triclinic Na2Ba2UO2S4 (space group P-1, No. 2) (under biaxial strain of +4.5% in the (001) plane) was studied in DFT (r2SCAN), where its lattice constant a equals 6.676 Å, its lattice constant b equals 7.044 Å, its lattice constant c equals 6.615 Å, its density equals 4.403 g/cm³, its mean distance to the nearest neighbour equals 2.467 Å and its shortest distance from Na to its first shell of neighbours equals 2.569 Å.

Within DFT (r2SCAN), rhombohedral Ni3Al2Te (space group R-3m, No. 166) is found to have a density of 7.14 g/cm³, an energy above competing phases of 104 meV/atom, a cohesive energy of 4.33 eV/atom and a states at Fermi level of 0.43 per eV per atom.